Simulation summary

[M06-SX] AsGa4PSb2 (I-4): calculated smallest direct gap = 1.439 eV
[HSE06 with spin-orbit coupling] Bi2Ge2S5 (P-3m1): HSE06 direct–fundamental gap difference including SOC = 0.08 eV, Eg(HSE06) − Eg(HSE06+SOC) = 0.37 eV
[r²SCAN] Co4RhTa (F-43m) (remark: without LO-TO splitting): top zone-centre optical mode = 352 cm⁻¹
[r²SCAN] AlGaSe4Zn (I-4): largest thickness-shear coupling k² = 0.2 %, largest thin-film piezoelectric coefficient e31,f = 0.10 C/m², (e31,f²/ε)_max = 0.12 GPa
[r²SCAN with spin–orbit coupling] FeLa2Mn3Si4 (P-4m2): Fe orbital moment for magnetization along the c axis = 0.029 Bohr magnetons, orbital moment μL of La for spins parallel to the a axis = -0.002 Bohr magnetons, orbital moment μL of Fe for spins parallel to the a axis = 0.027 Bohr magnetons
[r²SCAN with HSE06 band edges] Cu2HgS2Se2Si (Fmm2), substitutional N impurity at the S site: acceptor level (0/-) above Ev = 0.04 eV, acceptor level (0/-) below Ec = 1.28 eV
[r²SCAN] FeGe5Mn2 (P-4n2) (remark: without LO-TO splitting): top zone-centre optical mode = 330 cm⁻¹
[r²SCAN-L] TiAgCu4 (F-43m): heat of formation = -0.02 eV/atom
[r²SCAN+rVV10 on a learned potential's paths] Cu2GaInTe4 (I-42m), migration of the Cu interstitial, ion charge: 1, path: the easiest: E_mig = 0.18 eV
[r²SCAN+rVV10 with HSE06 band edges] olivine-type BeAl2O4(100)/Ru(0001) interface: electron injection barrier = 5.11 eV
[r²SCAN+rVV10] C9H10O4 (P1): compression modulus = 19 GPa
[r²SCAN+rVV10] Co2IPr2 (P6_3/mmc) (remark: 4f levels left out): electronic density of states N(EF) with SO coupling = 0.59 per eV per atom
[r²SCAN+rVV10] AuCa2Sb (Fm-3m): second-order elastic constant C11 = 108 GPa, second-order elastic constant C12 = 22.9 GPa, second-order elastic constant C44 = 24.8 GPa
[HSE06] NaIrCl6 (C2/c): calculated smallest direct gap = 1.04 eV
[PBEsol+DMFT] Co4Cu5 (I4/mmm), on the lattice of Co4Pt5: largest local d moment surviving at long times in the paramagnet = 1.672 Bohr magnetons, largest instantaneous d-shell moment m_inst = 1.882 Bohr magnetons
[r²SCAN] Ba3Ga2Pt2 (Immm): calculated fundamental gap including spin–orbit effects = 0.00 eV
[r²SCAN] CGe3Si2 (P3m1), -1% biaxial strain in the (10-10) plane: density of states within about 0.4 eV of the Fermi energy = 0.106 states/eV per atom, energy difference ΔE with respect to the unstrained lattice = 2.604 meV per atom, mean in-plane normal stress in the tension-positive convention = -2.280 GPa
[r²SCAN] melilite-type Ca2Ge2O7Zn: conduction-band effective mass parallel to the ab plane = 0.43 m_e, effective mass of electrons along the crystallographic c axis = 0.43 m_e
[r²SCAN] LiP (P2_12_12_1): mean atoms-in-molecules (AIM) charge on Li = 0.88 e, mean atoms-in-molecules (AIM) charge on P = -0.88 e
[r²SCAN] AuCoLa6Rh2 (R3): electronic density of states N(EF) with SO coupling = 0.86 per eV per atom
[r²SCAN with HSE06 band edges] Bi2Ca2O5 (P2_1/c), O-site vacancy, site 4e at 0.31 0.68 0.94, in the growth that favours it most (remark: further charges may be stable; By its imaginary polar vibration the perfect crystal would distort at 0 K, and these numbers are for the undistorted form): E_form (EF at midgap) = 0.40 eV
[PBEsol] Cl6SnZr (R-3): c33 = 32.44 GPa, c44 = 16.23 GPa, Hill-averaged Poisson ratio = 0.247, longitudinal wave speed cL in a polycrystal = 3.094 km/s, transverse sound velocity vt of the polycrystalline aggregate = 1.794 km/s, elastic-constant Debye temperature TD = 197.8 K
[HSE06 with spin–orbit coupling] Ba2GeS4 (P2_1/m), p-type carriers: maximum power factor per unit relaxation time (PF/τ) at 300 K = 11 ×10¹⁰ W/(m K² s)
[r²SCAN+U+rVV10] Cl6MgTlV (C2/c): effective hole mass parallel to b = 3.9 m_e, hole effective mass mh* at 12° to the [10−1] axis = 4.2 m_e, hole effective mass mh* at 29° to the [101] axis = 11 m_e
[r²SCAN+rVV10] Ce6S12Sb (R-3): Bader volume averaged over Ce sites = 19.7 Å^3, Bader volume averaged over Sb sites = 17.1 Å^3, Bader volume averaged over S sites = 29.2 Å^3
[r²SCAN] CdMg2O8V2 (Cmce): volumetric mass density = 4.24 g/cm3, decomposition energy ΔEd (compound minus competing phases) = 11 meV per atom, E_coh = 5.37 eV/atom
[r²SCAN] Ag4GaSn (Imma): Vzz(Ga) = 9.03 ×10²¹ V/m², EFG asymmetry (Ga) = 0.81, size of the Ga NMR quadrupolar coupling CQ = 37.3 MHz, frequency of the uppermost Ga NQR line = 20.6 MHz, Vzz(Sn) = 9.77 ×10²¹ V/m², EFG asymmetry (Sn) = 0.86
[PBEsol] Ru2Sc3Tl (P4/mmm), on the lattice of Sc3Ru2Al: wavenumber of the lowest-lying optical phonon at the Brillouin zone centre (negative if imaginary) = 76.83 cm⁻¹
[r²SCAN+rVV10] Pnma GeSe(100) on Pmn21 Cu3AsS4(010): ideal work of separation = 0.350 J/m², smallest cross-interface atomic separation = 2.47 Å, interface dipole Δ = -0.242 eV
[Stillinger-Weber (force field)] CdHg3Se3Te (R3m): wavenumber of the lowest-lying optical phonon at the Brillouin zone centre (negative if imaginary) = 61.11 cm⁻¹
[r²SCAN] MgPdPt4Sb (P4/mmm): superconducting Tc for a Coulomb pseudopotential of 0.10 = 0.00 K, superconducting Tc for a Coulomb pseudopotential of 0.16 = 0.00 K
[r²SCAN] YSb3O9 (Cmcm): Fröhlich α (electrons) = 1.77, Eb (electron polaron) = 110 meV, e⁻ polaron eff. mass = 0.52 m_e, valence-band Fröhlich constant = 4.90, polaron binding energy for holes = 319 meV, average ħω_LO = 61 meV